DFT results

Compound & Symmetry & System & Method & Remark & Result \\
\hline
BaPdF$_5$ & #15 & - & r2SCAN & elastically unstable & elastic constant (C44) 23.4 GPa; elastic constant (C55) 32.7 GPa; elastic constant (C66) -19.7 GPa; elastic constant (C15) -1.0 GPa; elastic constant (C25) -14.5 GPa; elastic constant (C35) -28.5 GPa \\
LiNi$_4$O$_8$ & #216 & double counting: following, bands: pbesol, kelvin: 600 & PBEsol+DMFT at 600 K & - & magnetic ions' share of the states at the poorer edge of the gap by DMFT, taken as 0 if there is no gap or a wide band sets it 0.00 % \\
Mg2HgZnS4 & I-42m & holes & r²SCAN with spin–orbit coupling & - & Seebeck coefficient at 600 K (doping 1e+18 per cm³) 731 μV/K; Seebeck coefficient at 600 K (doping 1e+19 per cm³) 533 μV/K; Seebeck coefficient at 600 K (doping 1e+20 per cm³) 337 μV/K; Seebeck coefficient at 600 K (doping 1e+21 per cm³) 159 μV/K \\
Sn6SiO8 & I-4m2 & Ru substituting for Sn, 1 in 12 & PBEsol & - & substitution energy 4.32 eV \\
Cu$_3$Mo$_2$O$_9$ & #2 & - & r2SCAN & - & electron density of states mass 12 m_e; effective density of conduction states at 300 K 1.1e+21 per cm³; distance to the next conduction band of its spin 0.00 eV; hole mass 15 m_e; hole density of states mass 11 m_e; effective density of valence states at 300 K 9.2e+20 per cm³ \\
RbH$_2$PO$_4$·H$_2$O & #14 & conduction electrons & r²SCAN with spin–orbit coupling & - & highest power factor over relaxation time (600 K) 8.2 ×10¹⁰ W/(m K² s); highest power factor over relaxation time (900 K) 15 ×10¹⁰ W/(m K² s) \\
Cu$_3$ZnV$_4$O$_{14}$ & #1 & - & r²SCAN+U & - & volume 13.3 Å³/atom \\
CaY$_2$Cu$_3$ & #123 & - & r2SCAN & - & field gradient Vzz (Ca) -1.00 ×10²¹ V/m²; field gradient's asymmetry (Ca) 0.00; quadrupole coupling size (Ca) 0.985 MHz; highest NQR line (Ca) 0.211 MHz; field gradient Vzz (Y) 0.70 ×10²¹ V/m²; field gradient's asymmetry (Y) 0.00 \\
C$_2$H$_{13}$B$_{11}$KNO & #12 & at T = 300 K & r²SCAN+rVV10 & - & isochoric heat capacity 1.62 MJ/(m³ K) \\
Ba3Pd8In & R3m & - & r2SCAN & - & electrons per atom (filled shells, In 5p) 1.7; band centre from the Fermi level (filled shells, In 5p) -2.92 eV \\
Y$_2$SnS$_4$ & #227 & - & r²SCAN+rVV10 & - & nearest neighbours (Sn–S) 2.73 Å; nearest neighbours (Y–S) 2.74 Å \\
a-Si$_{0.52}$B$_{0.48}$O$_{1.258}$N$_{0.334}$ & - & - & r²SCAN with HSE06's shift & a learned potential made the glass & calculated Tauc gap 5.959 eV; refractive index at 633 nm 1.542 \\
orthorhombic LaScO$_3$ & - & neutral $\mathrm{V_{Sc}}$ center, Sc-rich growth conditions & r2SCAN & - & unrelaxed formation energy 15.53 eV; change of net moment 1 μB \\
La$_2$Au$_3$In & #69 & - & r2SCAN & - & resistivity times mean free path along worst axis 18.3 ×10⁻¹⁶ Ω m² \\
TiTaWRh & #99 & - & r2SCAN & - & states at the Fermi level per eV per atom of its element (Ti 3d) 0.44; states at the Fermi level per eV per atom of its element (Ta 5d) 0.41; states at the Fermi level per eV per atom of its element (W 5d) 0.76; states at the Fermi level per eV per atom of its element (Rh 4d) 0.44 \\
SnSiO$_3$ & #148 & neutral $\mathrm{V_{O}}$ center, cell size N$_{atoms}$ = 30 & r2SCAN & - & calculated widest gap near the Fermi level 1.461 eV; calculated gap between filled and empty levels 1.461 eV \\
BaSr3Si2 & Pmc21 & - & r²SCAN shifted to the HSE06 gap & - & calculated onset above band gap 0.03 eV; onset of direct absorption at 10 per μm 1.49 eV; direct absorption at 589 nm 51 per μm; efficiency of an ideal solar cell 0.5 μm thick by direct absorption 15.7 % \\
Cu$_2$CdSiS$_2$Se$_2$ & #42 & - & SevenNet-l3i5 (machine-learned potential) & - & lowest optical phonon at the zone centre (negative if imaginary) 48.98 cm⁻¹ \\
Zn$_2$ScSbO$_6$ & #146 & holes & r²SCAN with spin–orbit coupling & - & Seebeck coefficient at 300 K (doping 1e+18 per cm³) 755 μV/K; Seebeck coefficient at 300 K (doping 1e+19 per cm³) 557 μV/K; Seebeck coefficient at 300 K (doping 1e+20 per cm³) 360 μV/K; Seebeck coefficient at 300 K (doping 1e+21 per cm³) 170 μV/K \\
B2 LaAg & - & - & r2SCAN & - & unscreened plasma energy of free electrons 5.06 eV; lowest plasmon 10.74 eV; plasmonic quality −ε1/ε2 at 633 nm 0.22; sunlight absorbed by an opaque piece 42 %; daylight through a 10 nm film 34 %; mean interband ε2 from 800 to 2500 nm 22 \\
C$_{24}$H$_{16}$Cd$_2$N$_{14}$O$_6$ & #2 & - & r²SCAN+rVV10 & - & hole mass (along a) 0.80 m_e; hole mass (at 9° from c) 30 m_e \\
BaTe2F10 & C2/c & F vacancy, site 8f at 0.17 0.1 0.46 & r²SCAN+rVV10 with HSE06 band edges & further charges may be stable & zero phonon line (hole capture at charge -1) 3.88 eV; relaxation energy (hole capture at charge -1) 1.34 eV; mean phonon energy (hole capture at charge -1) 43 meV; lower bound on the Huang Rhys factor (hole capture at charge -1) 31.0; classical barrier to nonradiative capture (hole capture at charge -1) 1.21 eV; emission peak if radiative (hole capture at charge -1) 2.54 eV \\
RuB & #71 & - & r2SCAN & - & density of states within about 0.2 eV of the Fermi level 0.293 states/eV per atom; mean Fermi velocity 6.550 10⁵ m/s; shear modulus (Hill average) 158.0 GPa; Young's modulus (Hill average) 404.3 GPa; energy relative to the P-6m2 structure 1.08 meV/atom; Poisson's ratio (Hill average) 0.280 \\
Nb$_6$PtAl & #200 & - & r2SCAN & - & mean Bader charge (Nb) 0.38 e; mean Bader charge (Pt) -2.09 e; mean Bader charge (Al) -0.19 e \\